Simulation summary

* Fe2Pt6Be (space group Fm-3m): DFT (r2SCAN) volume of the conventional unit cell 519.8 Å³, number of atoms in the cell 36, volume per atom 14.44 Å³
* MgSc$_2$Sn (space group P4/mmm, No. 123): DFT (LDA) volume of the conventional unit cell 83.56 Å³, number of formula units Z 1, volume per atom 20.89 Å³
* WAuSe$_4$ (space group P2/m, No. 10): DFT (PBEsol) volume of the conventional unit cell (6 atoms) 134.8 Å³, volume per atom 22.46 Å³
* PtAu (space group R$\bar{3}$m, No. 166): r²SCAN+rVV10 volume of the conventional unit cell (hexagonal axes, 6 atoms) 96.48 Å³
* NaAlTe$_2$ (space group I4/mcm, No. 140): DFT (r2SCAN) volume of the conventional unit cell 470.8 Å³, number of formula units Z 4
* ScPt$_5$In$_2$ (space group I4/mmm, No. 139): DFT (r2SCAN) volume of the conventional unit cell 267.7 Å³, number of formula units Z 2
* IrPd$_2$Ge$_4$ (space group P$\bar{1}$, No. 2): PET-OMat-S (machine-learned potential) volume of the conventional unit cell 120.1 Å³, number of atoms in the cell 7, volume per atom 17.15 Å³
* A15 V$_3$Au: PET-OMat-S (machine-learned potential) volume of the conventional unit cell 115.7 Å³, number of atoms in the cell 8
* AgInTe$_2$ (silver indium ditelluride) (space group C2/m, No. 12): hybrid DFT (HSE06) volume of the conventional unit cell 217.9 Å³, number of formula units Z 2
* ScBi$_2$FeO$_6$ (space group R3, No. 146): CHGNet 0.3.0 (machine-learned potential) (remark: not the ground state) volume of the conventional unit cell (hexagonal axes) 403.1 Å³, number of atoms in the cell 30
* Li4HF3 (space group Pm-3m): DFT (r2SCAN) volume of the conventional unit cell 63.09 Å³, number of formula units Z 1
* CaCu5-type LaNi5 (space group P6/mmm): DFT (PBE) volume of the conventional unit cell 86.22 Å³, number of atoms in the cell 6
* MgZn$_4$Se$_5$ (space group I$\bar{4}$m2, No. 119): r²SCAN+rVV10 volume of the conventional unit cell 462.4 Å³, number of formula units Z 2
* Mn$_2$Ni$_3$Au$_3$ (space group Pmmm, No. 47): HISS (remark: doubtful: it relaxed to a cell whose proportions differ from the given one's by over 8%) volume of the conventional unit cell 121.1 Å³, number of formula units Z 1, volume per atom 15.14 Å³
* Sr2SnTiO6 (space group P4/mmm): DFT (PBE) volume of the conventional unit cell (10 atoms) 130.9 Å³
* Ag2PbInF8 (space group P-1): DFT (r2SCAN) volume of the conventional unit cell (Z = 1) 174.8 Å³, volume per atom 14.57 Å³
* CaTiF$_5$ (space group C2/c, No. 15): hybrid DFT (HSE06) volume of the conventional unit cell (Z = 4) 421.8 Å³
* ordered Zr$_{0.5}$Ti$_{0.5}$Se$_2$ (space group I$\bar{4}$m2, No. 119): PET-OMat-S (machine-learned potential) volume of the conventional unit cell (12 atoms) 305.8 Å³, volume per atom 25.48 Å³
* Cu$_2$MgSiSe$_2$S$_2$ (space group C2, No. 5): DFT (r2SCAN) volume of the conventional unit cell (16 atoms) 322.9 Å³
* LiAgZnIn (space group F$\bar{4}$3m, No. 216): DFT (r2SCAN) volume of the conventional unit cell 272.2 Å³, number of atoms in the cell 16
* Sr$_3$WP$_4$ (space group Pbca, No. 61): DFT (r2SCAN) volume of the conventional unit cell (Z = 8) 1765 Å³
* MoSeTe (space group R3m, No. 160): PBE+D3(BJ) volume of the conventional unit cell (hexagonal axes, 9 atoms) 197.0 Å³, volume per atom 21.89 Å³
* Na5AgAs2 (space group R-3m): DFT (r2SCAN) volume of the conventional unit cell (hexagonal axes, 24 atoms) 565.0 Å³
* In4Se3S (space group Pmn21): PET-MAD-S 1.6+D3(BJ) (machine-learned potential) volume of the conventional unit cell 458.4 Å³, number of atoms in the cell 16, volume per atom 28.65 Å³